- BaCaZn (space group P4/nmm): r2SCAN+rVV10 absorption of a small sphere in water (400 to 700 nm) 41 μm²/μm³, absorption of a small sphere in water (700 to 1350 nm) 6.0 μm²/μm³
- Ge3Ir2RuSc3 (space group Amm2): r²SCAN absorption of a small sphere in water (400 to 700 nm) 14 μm²/μm³, absorption of a small sphere in water (700 to 1350 nm) 4.3 μm²/μm³
- IrLiSb (space group P4/nmm): r²SCAN absorption of a small sphere in water (400 to 700 nm) 17 μm²/μm³, absorption of a small sphere in water (700 to 1350 nm) 7.6 μm²/μm³
- Al7Ca6 (space group R-3m): r²SCAN absorption of a small sphere in water (400 to 700 nm) 22 μm²/μm³, absorption of a small sphere in water (700 to 1350 nm) 4.7 μm²/μm³
- NaCaTlPb (space group F-43m): r²SCAN absorption of a small sphere in water (400 to 700 nm) 45 μm²/μm³, absorption of a small sphere in water (700 to 1350 nm) 1.4 μm²/μm³
- Pd2SnTi2 (space group R-3m): r²SCAN absorption of a small sphere in water (400 to 700 nm) 13 μm²/μm³, absorption of a small sphere in water (700 to 1350 nm) 4.5 μm²/μm³
- AgAu12Pd3 (space group P4/mmm): r²SCAN absorption of a small sphere in water (400 to 700 nm) 23 μm²/μm³, absorption of a small sphere in water (700 to 1350 nm) 4.9 μm²/μm³
- HoMgIn (space group P-62m): r²SCAN absorption of a small sphere in water (400 to 700 nm) 15 μm²/μm³, absorption of a small sphere in water (700 to 1350 nm) 3.3 μm²/μm³
- dihafnium nitride (Hf2N) (space group P42/mnm): r²SCAN absorption of a small sphere in water (400 to 700 nm) 18 μm²/μm³, absorption of a small sphere in water (700 to 1350 nm) 7.4 μm²/μm³
- Pt6Cu5P (space group C2/m): r²SCAN absorption of a small sphere in water (400 to 700 nm) 16 μm²/μm³, absorption of a small sphere in water (700 to 1350 nm) 5.0 μm²/μm³
- IrMgRhSn (space group F-43m): r²SCAN absorption of a small sphere in water (400 to 700 nm) 17 μm²/μm³, absorption of a small sphere in water (700 to 1350 nm) 6.6 μm²/μm³
- AgCaO2 (space group C2/m): r²SCAN absorption of a small sphere in water (400 to 700 nm) 34 μm²/μm³, absorption of a small sphere in water (700 to 1350 nm) 5.3 μm²/μm³
- AgGaY (space group C2/m): r²SCAN absorption of a small sphere in water (400 to 700 nm) 22 μm²/μm³, absorption of a small sphere in water (700 to 1350 nm) 6.0 μm²/μm³
- CaCu4Rh (space group F-43m): r²SCAN absorption of a small sphere in water (400 to 700 nm) 15 μm²/μm³, absorption of a small sphere in water (700 to 1350 nm) 3.5 μm²/μm³
- Bi2Cu2O4ScTe2 (space group I4/mmm): r2SCAN+rVV10 absorption of a small sphere in water (400 to 700 nm) 5.1 μm²/μm³, absorption of a small sphere in water (700 to 1350 nm) 11 μm²/μm³
- MoTa2 (space group P4/mmm): r²SCAN absorption of a small sphere in water (400 to 700 nm) 13 μm²/μm³, absorption of a small sphere in water (700 to 1350 nm) 4.7 μm²/μm³